[r2SCAN+rVV10] NiIn2O4 [I4/mmm] (remark: another spin order may be lower): total magnetic moment per formula unit = 1.70 μB
[r2SCANh] SrZr4N6 [P2/m]: total magnetic moment per formula unit = 0.00 μB
[r2SCAN+D3(BJ)] C6H14Cl4CoSb2 [P21/c] (remark: another spin order may be lower): total magnetic moment per formula unit = 3.00 μB
[r2SCAN+rVV10] IrTe2I [Pca21]: total magnetic moment per formula unit = 0.00 μB
[DFT-r2SCAN] Pu2O2Cl [P-3m1]: total magnetic moment per formula unit = 0.00 μB
[r2SCAN+U] Ni2Nb3SbO12 [Cmm2]: total magnetic moment per formula unit = 0.00 μB
[r2SCAN+U] Fr2KNiF6 [I4/mmm]: total magnetic moment per formula unit = 1.0 μB
[DFT-r2SCAN] Li2Yb3MgSn3 [P-6m2]: total magnetic moment per formula unit = 0.00 μB
[r2SCAN+rVV10] RuIn2 [Fddd]: total magnetic moment per formula unit = 0.00 μB
[DFT-r2SCAN] Mg3Rh [P63cm]: total magnetic moment per formula unit = 0.00 μB
[DFT-r2SCAN] dicesium sodium ferricyanide [P21/c] (remark: the magnetic order is undecided): total magnetic moment per formula unit = 1.00 μB
[RPBE] TaCoTi [P3m1] (remark: another spin order may be lower): total magnetic moment per formula unit = 0.71 μB